First-principles data

Formula	Space group	Method	NN As–S separation [Å]	NN K–S separation [Å]	NN Rb–S separation [Å]
As$_2$KRbS$_4$	C2	r2SCAN+rVV10	2.25	3.24	3.24